DFT results

AlSb (aluminium antimonide) (R-3m), at 6 GPa by DFT-r2SCAN => theoretical band gap 0.00 eV [measured: AlSb (F-43m) at ambient pressure: band gap 1.62 eV (300 K)]
hexagonal PtSb(10-10)/rhombohedral Bi2Se3(0001) by r2SCAN+rVV10 with HSE06 band edges (remark: this method failed a lab check: a barrier's change between two metals on one substrate) => hole barrier height 1.02 eV